First-principles data

| Crystal | Space group | Functional | Result |
|---|---|---|---|
| HfZrMoPt | F-43m | r2SCAN | average QTAIM charge of Hf 1.46 e; average QTAIM charge of Zr 1.50 e; average QTAIM charge of Mo -0.86 e; average QTAIM charge of Pt -2.10 e |
| Nb5Ge | Cmmm | r2SCAN | average QTAIM charge of Nb 0.23 e; average QTAIM charge of Ge -1.14 e |
| IrRhLaGe2 | I-4m2 | r2SCAN | average QTAIM charge of La 1.58 e; average QTAIM charge of Rh -0.56 e; average QTAIM charge of Ir -0.96 e; average QTAIM charge of Ge -0.03 e |
| CaRh2B2 | I4/mmm | r2SCAN | average QTAIM charge of Ca 1.45 e; average QTAIM charge of Rh -0.53 e; average QTAIM charge of B -0.20 e |
| C3H12Ag2Br2N6S3 | P2/c | r²SCAN+rVV10 | average QTAIM charge of Ag 0.43 e; average QTAIM charge of C 1.05 e; average QTAIM charge of N -1.31 e; average QTAIM charge of H 0.47 e; average QTAIM charge of S -0.15 e; average QTAIM charge of Br -0.68 e |
| BiCuO(AsO4) | P-1 | r²SCAN+U | average QTAIM charge of Bi 1.98 e; average QTAIM charge of Cu 1.29 e; average QTAIM charge of As 2.82 e; average QTAIM charge of O -1.22 e |
| VWRhPt | Pmmm | r2SCAN | average QTAIM charge of V 1.13 e; average QTAIM charge of W 0.67 e; average QTAIM charge of Rh -0.62 e; average QTAIM charge of Pt -1.18 e |
| Zn2PCl | I-42d | r2SCAN | average QTAIM charge of Zn 0.78 e; average QTAIM charge of P -0.88 e; average QTAIM charge of Cl -0.68 e |
| InSc3O | Imma | r2SCAN | average QTAIM charge of Sc 1.15 e; average QTAIM charge of In -1.87 e; average QTAIM charge of O -1.59 e |
| ordered Na1.5Li0.5UTe3 | C2/m | r²SCAN+rVV10 | average QTAIM charge of Na 0.85 e; average QTAIM charge of Li 0.91 e; average QTAIM charge of U 1.77 e; average QTAIM charge of Te -1.17 e |
| C4H6Mn2O6 | P21/c | r²SCAN+U+rVV10 | average QTAIM charge of Mn 1.59 e; average QTAIM charge of H 0.21 e; average QTAIM charge of C 0.86 e; average QTAIM charge of O -1.32 e |
| RuNiSc | Imma | r2SCAN | average QTAIM charge of Sc 1.55 e; average QTAIM charge of Ni -0.57 e; average QTAIM charge of Ru -0.98 e |